Simulation summary

[DFT-r2SCAN] As1 B1 Ba3 O3 in P63/mmc: maximum phonon frequency = 1244 cm⁻¹, maximum longitudinal phonon frequency at the Gamma point = 1240 cm⁻¹, first moment of the normalized phonon density of states = 316 cm⁻¹, Debye temperature from the mean phonon frequency = 606 K, width of the largest phonon bandgap = 303 cm⁻¹, zero-point energy correction = 58.7 meV per atom
[r2SCAN+U] Mn1 Mo1 O6 Sr2 in P21/c: maximum phonon frequency = 765 cm⁻¹, first moment of the normalized phonon density of states = 304 cm⁻¹, Debye temperature from the mean phonon frequency = 583 K, width of the largest phonon bandgap = 75 cm⁻¹, zero-point energy correction = 56.5 meV per atom, heat capacity per unit mass at constant volume and 298 K = 0.481 J/(g K)
[r2SCAN+U] brownmillerite (Ca2FeAlO5): maximum phonon frequency = 886 cm⁻¹, maximum longitudinal phonon frequency at the Gamma point = 878 cm⁻¹, first moment of the normalized phonon density of states = 361 cm⁻¹, Debye temperature from the mean phonon frequency = 693 K, width of the largest phonon bandgap = 8 cm⁻¹, zero-point energy correction = 67.2 meV per atom
[DFT-r2SCAN] Al2 Mo1 O6 in P42/mnm: maximum phonon frequency = 873 cm⁻¹, first moment of the normalized phonon density of states = 446 cm⁻¹, Debye temperature from the mean phonon frequency = 855 K, width of the largest phonon bandgap = 0 cm⁻¹, zero-point energy correction = 82.9 meV per atom, heat capacity per unit mass at constant volume and 298 K = 0.624 J/(g K)
[DFT-r2SCAN] TiMnRhSi in F-43m: maximum phonon frequency = 429 cm⁻¹, maximum longitudinal phonon frequency at the Gamma point = 399 cm⁻¹, first moment of the normalized phonon density of states = 258 cm⁻¹, Debye temperature from the mean phonon frequency = 495 K, width of the largest phonon bandgap = 18 cm⁻¹, zero-point energy correction = 48.0 meV per atom
[DFT-r2SCAN] Ta3 W1 in P4/mmm: maximum phonon frequency = 187 cm⁻¹, first moment of the normalized phonon density of states = 132 cm⁻¹, Debye temperature from the mean phonon frequency = 253 K, width of the largest phonon bandgap = 0 cm⁻¹, zero-point energy correction = 24.5 meV per atom, heat capacity per unit mass at constant volume and 298 K = 0.132 J/(g K)
[DFT-r2SCAN] La4MnOSe6 in P63mc: maximum phonon frequency = 365 cm⁻¹, maximum longitudinal phonon frequency at the Gamma point = 363 cm⁻¹, first moment of the normalized phonon density of states = 137 cm⁻¹, Debye temperature from the mean phonon frequency = 262 K, width of the largest phonon bandgap = 116 cm⁻¹, zero-point energy correction = 25.4 meV per atom
[DFT-r2SCAN] Bi2 Mg1 O6 Zr1 in R3: maximum phonon frequency = 686 cm⁻¹, maximum longitudinal phonon frequency at the Gamma point = 686 cm⁻¹, first moment of the normalized phonon density of states = 300 cm⁻¹, Debye temperature from the mean phonon frequency = 576 K, width of the largest phonon bandgap = 38 cm⁻¹, zero-point energy correction = 55.9 meV per atom
[r2SCAN+rVV10] C12H8FeMoN2O4 in P21/m: maximum phonon frequency = 3188 cm⁻¹, first moment of the normalized phonon density of states = 975 cm⁻¹, Debye temperature from the mean phonon frequency = 1870 K, width of the largest phonon bandgap = 1507 cm⁻¹, zero-point energy correction = 181.3 meV per atom, heat capacity per unit mass at constant volume and 298 K = 0.753 J/(g K)
[DFT-r2SCAN] L12 TiZn3 in Pm-3m: maximum phonon frequency = 267 cm⁻¹, first moment of the normalized phonon density of states = 162 cm⁻¹, Debye temperature from the mean phonon frequency = 311 K, width of the largest phonon bandgap = 38 cm⁻¹, zero-point energy correction = 30.1 meV per atom, heat capacity per unit mass at constant volume and 298 K = 0.386 J/(g K)
[r2SCAN+rVV10] Mg1 Sn4 Te5 in R-3m (remark: may be too low, without LO-TO splitting): maximum phonon frequency = 222 cm⁻¹
[DFT-r2SCAN] monoclinic Gd2W3O12: maximum phonon frequency = 973 cm⁻¹, maximum longitudinal phonon frequency at the Gamma point = 973 cm⁻¹, first moment of the normalized phonon density of states = 378 cm⁻¹, Debye temperature from the mean phonon frequency = 725 K, width of the largest phonon bandgap = 112 cm⁻¹, zero-point energy correction = 70.3 meV per atom
[DFT-r2SCAN] Nb5 P4 Pd4 in I4/m: maximum phonon frequency = 404 cm⁻¹, first moment of the normalized phonon density of states = 208 cm⁻¹, Debye temperature from the mean phonon frequency = 398 K, width of the largest phonon bandgap = 41 cm⁻¹, zero-point energy correction = 38.6 meV per atom, heat capacity per unit mass at constant volume and 298 K = 0.290 J/(g K)
[DFT-r2SCAN] BaSnF6 in Fm-3m (remark: has imaginary modes): maximum phonon frequency = 610 cm⁻¹, maximum longitudinal phonon frequency at the Gamma point = 607 cm⁻¹
[DFT-r2SCAN] VS in P63/mmc: maximum phonon frequency = 372 cm⁻¹, first moment of the normalized phonon density of states = 243 cm⁻¹, Debye temperature from the mean phonon frequency = 466 K, width of the largest phonon bandgap = 30 cm⁻¹, zero-point energy correction = 45.2 meV per atom, heat capacity per unit mass at constant volume and 298 K = 0.532 J/(g K)
[DFT-r2SCAN] Na2 O7 S2 in P-1: maximum phonon frequency = 1347 cm⁻¹, maximum longitudinal phonon frequency at the Gamma point = 1347 cm⁻¹, first moment of the normalized phonon density of states = 478 cm⁻¹, Debye temperature from the mean phonon frequency = 918 K, width of the largest phonon bandgap = 207 cm⁻¹, zero-point energy correction = 89.0 meV per atom
[DFT-r2SCAN] orthorhombic DyAlO3: maximum phonon frequency = 759 cm⁻¹, maximum longitudinal phonon frequency at the Gamma point = 759 cm⁻¹, first moment of the normalized phonon density of states = 400 cm⁻¹, Debye temperature from the mean phonon frequency = 768 K, width of the largest phonon bandgap = 32 cm⁻¹, zero-point energy correction = 74.4 meV per atom
[r2SCAN+rVV10] Ag1 Ca2 Se4 Y1 in P2/m: maximum phonon frequency = 272 cm⁻¹, maximum longitudinal phonon frequency at the Gamma point = 272 cm⁻¹, first moment of the normalized phonon density of states = 132 cm⁻¹, Debye temperature from the mean phonon frequency = 253 K, width of the largest phonon bandgap = 0 cm⁻¹, zero-point energy correction = 24.5 meV per atom
[r2SCAN+U] Mg4MnO5 in C2/m: maximum phonon frequency = 677 cm⁻¹, maximum longitudinal phonon frequency at the Gamma point = 669 cm⁻¹, first moment of the normalized phonon density of states = 370 cm⁻¹, Debye temperature from the mean phonon frequency = 710 K, width of the largest phonon bandgap = 0 cm⁻¹, zero-point energy correction = 68.8 meV per atom
[r2SCAN+U] TiVO3 in R3c: maximum phonon frequency = 648 cm⁻¹, first moment of the normalized phonon density of states = 372 cm⁻¹, Debye temperature from the mean phonon frequency = 715 K, width of the largest phonon bandgap = 19 cm⁻¹, zero-point energy correction = 69.3 meV per atom, heat capacity per unit mass at constant volume and 298 K = 0.643 J/(g K)
[DFT-r2SCAN] Ba1 O3 Sr2 in P-3m1: maximum phonon frequency = 449 cm⁻¹, maximum longitudinal phonon frequency at the Gamma point = 449 cm⁻¹, first moment of the normalized phonon density of states = 200 cm⁻¹, Debye temperature from the mean phonon frequency = 383 K, width of the largest phonon bandgap = 0 cm⁻¹, zero-point energy correction = 37.2 meV per atom
[r2SCAN+U] As1 Fe1 Mg2 O6 in R3: maximum phonon frequency = 743 cm⁻¹, maximum longitudinal phonon frequency at the Gamma point = 736 cm⁻¹, first moment of the normalized phonon density of states = 409 cm⁻¹, Debye temperature from the mean phonon frequency = 785 K, width of the largest phonon bandgap = 52 cm⁻¹, zero-point energy correction = 76.1 meV per atom
[DFT-r2SCAN] Na2Mg2P3O9N in P213: maximum phonon frequency = 1215 cm⁻¹, maximum longitudinal phonon frequency at the Gamma point = 1214 cm⁻¹, first moment of the normalized phonon density of states = 486 cm⁻¹, Debye temperature from the mean phonon frequency = 933 K, width of the largest phonon bandgap = 127 cm⁻¹, zero-point energy correction = 90.5 meV per atom
[r2SCAN+U] Al1 Cr1 F6 in R-3: maximum phonon frequency = 757 cm⁻¹, maximum longitudinal phonon frequency at the Gamma point = 757 cm⁻¹, first moment of the normalized phonon density of states = 362 cm⁻¹, Debye temperature from the mean phonon frequency = 694 K, width of the largest phonon bandgap = 13 cm⁻¹, zero-point energy correction = 67.3 meV per atom